Calculated properties

According to MACE-MPA-0 (machine-learned potential), tetragonal BiNbO6Sr2 (P4/mmm, #123) has a volume of the conventional unit cell of 155.6 Å³ and a number of atoms in the cell of 10.
At the DFT-r2SCAN level, ThCr2Si2-type As2BaRh2 (I4/mmm, #139) shows a unit-cell volume (10 atoms) of 214.1 Å³.
At the rev-vdW-DF2 level, S (P3221) shows a unit cell volume (9 atoms) of 210.5 Å³.
According to DFT-r2SCAN, triclinic CsMn5S8 (P1, #1) has a unit cell volume of 286.9 Å³, a number of atoms in the cell of 14 and a volume per atom of 20.49 Å³.
According to DFT-r2SCAN, orthorhombic CsKO2 (Imm2, #44) has a volume of the conventional unit cell (8 atoms) of 184.8 Å³.
According to DFT-r2SCAN, MgPd6SnB (P4/nmm) has a unit cell volume (Z = 2) of 268.2 Å³.
According to DFT-PBE, trigonal BGaN3Y (P3m1, #156) has a conventional cell volume (12 atoms) of 143.0 Å³.
According to DFT-r2SCAN, tetragonal Re2TaTi (P4/mmm, #123) has a cell volume of 62.36 Å³ and a number of formula units Z of 1.
According to DFT-PBE, tetragonal O6RuSnSr2 (I4/m, #87) has a unit cell volume of 263.1 Å³ and a number of formula units Z of 2.
At the HISS level, CsRbGeBrCl3 (Imm2) shows a unit cell volume (Z = 2) of 488.1 Å³.
According to DFT-r2SCAN, YNi3 (R-3m) has a unit-cell volume (hexagonal axes, Z = 9) of 508.3 Å³.
At the r²SCAN+rVV10 level, tetragonal BBe4P (I41/amd, #141) shows a conventional cell volume (Z = 4) of 229.9 Å³.
At the DFT-HSE06 level, trigonal B2CGa3Ni9 (P-3m1, #164) shows a unit cell volume of 159.9 Å³ and a number of formula units Z of 1.
At the BEEF-vdW level, tetragonal Br5Pb2Rb (I4/mcm, #140) shows a unit-cell volume of 1151 Å³ and a number of formula units Z of 4.
According to DFT-PBE, orthorhombic GeNiPdSi (Pmc21, #26) has a unit cell volume of 116.6 Å³, a number of formula units Z of 2 and a volume per atom of 14.58 Å³.
According to r²SCAN+rVV10, trigonal Br6LaRbZn (P-31c, #163) has a unit cell volume of 652.7 Å³ and a number of atoms in the cell of 18.
At the DFT-r2SCAN level, orthorhombic CoP shows a unit cell volume of 90.40 Å³ and a number of atoms in the cell of 8.
According to optB88-vdW, rock-salt ZrC (Fm-3m) has a cell volume (Z = 4) of 104.6 Å³ and a volume per atom of 13.07 Å³.
At the DFT-HSE06 level, hexagonal GeRhSc (P-62m, #189) shows a unit-cell volume (Z = 3) of 146.7 Å³ and a volume per atom of 16.30 Å³.
According to DFT-r2SCAN, trigonal Al3Zr5 (P-3m1, #164) has a conventional cell volume (24 atoms) of 486.2 Å³.
According to DFT-r2SCAN, monoclinic Ag8Ga2In (Cm, #8) has a unit cell volume of 384.4 Å³, a number of atoms in the cell of 22 and a volume per atom of 17.47 Å³.
According to r²SCAN+U, tetragonal MnMoO6Sr2 (I4/m, #87) has a unit cell volume (20 atoms) of 256.0 Å³.
According to DFT-r2SCAN, tetragonal IrLiRhSi2 (P4/nmm, #129) has a volume of the unit cell of 155.6 Å³, a number of formula units Z of 2 and a volume per atom of 15.56 Å³.
At the PET-OMat-S (machine-learned potential) level, tetragonal Co2RuTa (P4/mmm, #123) shows a unit cell volume (4 atoms) of 51.92 Å³.
According to DFT-r2SCAN, zircon-type DyO4V has a volume of the conventional unit cell (Z = 4) of 318.0 Å³.
At the DFT-PBE level, orthorhombic B4HfSc (Pmmm, #47) shows a unit cell volume (Z = 1) of 59.89 Å³ and a volume per atom of 9.981 Å³.
According to DFT-HSE06, tetragonal AuCo2MnN (P4/mmm, #123) has a unit cell volume (5 atoms) of 60.78 Å³ and a volume per atom of 12.16 Å³.
According to DFT-r2SCAN, hexagonal B5ReRu2 (P-6m2, #187) has a unit cell volume of 73.92 Å³ and a number of formula units Z of 1.
At the WC level, orthorhombic ClF3PdRb2 (Amm2, #38) shows a unit cell volume of 314.6 Å³ and a number of formula units Z of 2.
According to EAM (force field), orthorhombic Pd7Pt (Cmmm, #65) has a unit cell volume (Z = 2) of 234.6 Å³.
According to DFT-PBE, cubic C3GeSi4 (P-43m, #215) has a volume of the conventional unit cell of 103.6 Å³ and a number of formula units Z of 1.
According to DFT-r2SCAN, triclinic Hf3O8Ti (P-1, #2) has a unit cell volume of 267.1 Å³ and a number of formula units Z of 2.